Computed values

With r²SCAN, we obtain for SrRhAs (I41md) an average interband contribution to Im(ε) in the 800–2500 nm range of 28.

With r²SCAN, we obtain for PtPd2Sr2 (C2/c) an average interband contribution to Im(ε) in the 800–2500 nm range of 24.

Calculations on Zn15Mg2Sc2 (R-3m) with r²SCAN yield an average interband contribution to Im(ε) in the 800–2500 nm range of 47.

With r²SCAN, we obtain for Sn5Ag2Ca5 (C2/m) an average interband contribution to Im(ε) in the 800–2500 nm range of 20.

Calculations on SnAlPd14 (P4/mmm) with r²SCAN yield an average interband contribution to Im(ε) in the 800–2500 nm range of 45.

Calculations on Pd8GaAs2 (Immm) with r²SCAN yield an average interband contribution to Im(ε) in the 800–2500 nm range of 38.

Calculations on ZnTi3C2 (P63/mmc) with r²SCAN yield an average interband contribution to Im(ε) in the 800–2500 nm range of 35.

With r²SCAN, we obtain for AlGa2Nb (I4/mmm) an average interband contribution to Im(ε) in the 800–2500 nm range of 12.

Calculations on Al3PtCa3Si2 (P-62m) with r²SCAN yield an average interband contribution to Im(ε) in the 800–2500 nm range of 14.

With r²SCAN, we obtain for Ru2ErSi2 (I4/mmm) an average interband contribution to Im(ε) in the 800–2500 nm range of 23.

Calculations on Ni2LaSi2 (P4/nmm) with r²SCAN yield an average interband contribution to Im(ε) in the 800–2500 nm range of 28.

With r²SCAN, we obtain for Al2Cr3V (P4mm) an average interband contribution to Im(ε) in the 800–2500 nm range of 18.

Calculations on Ca2MgCu3As4 (P-4m2) with r²SCAN yield an average interband contribution to Im(ε) in the 800–2500 nm range of 4.4.

Calculations on MoTaHf (I4mm) with r²SCAN yield an average interband contribution to Im(ε) in the 800–2500 nm range of 38.

Calculations on Au2Pd8Ge (C2/m) with r²SCAN yield an average interband contribution to Im(ε) in the 800–2500 nm range of 57.

With r²SCAN, we obtain for Mn2Co4Zn3 (P-3m1) an average interband contribution to Im(ε) in the 800–2500 nm range of 23.

With r²SCAN, we obtain for Ir2Y2Ge (C2/c) an average interband contribution to Im(ε) in the 800–2500 nm range of 34.

Calculations on Al4Au8Sr (I4/mmm) with r²SCAN yield an average interband contribution to Im(ε) in the 800–2500 nm range of 50.

With r²SCAN, we obtain for AlInCu2Pt2Ti2 (P-4m2) an average interband contribution to Im(ε) in the 800–2500 nm range of 25.

With r²SCAN, we obtain for PtCu6Zn (P4/mmm) an average interband contribution to Im(ε) in the 800–2500 nm range of 54.

With r²SCAN, we obtain for RhYLaGe (Amm2) an average interband contribution to Im(ε) in the 800–2500 nm range of 20.

With r²SCAN, we obtain for Sc2MgZrN (P4/mmm) an average interband contribution to Im(ε) in the 800–2500 nm range of 20.

With r²SCAN, we obtain for AlMoZr2 (P4/mmm) an average interband contribution to Im(ε) in the 800–2500 nm range of 30.

With r²SCAN, we obtain for CuNiBa2P2 (P-6m2) an average interband contribution to Im(ε) in the 800–2500 nm range of 12.